When Os₄Pt₅ (I4/mmm, no. 139) is calculated with DFT-PBEsol, the unit-cell volume (18 atoms) is 261.9 Å³.
We ran DFT-r2SCAN on Sc2InGaSe6 (P-3m1) and found that its volume of the unit cell is 261.0 Å³, its number of formula units Z is 1 and its volume per atom is 26.10 Å³.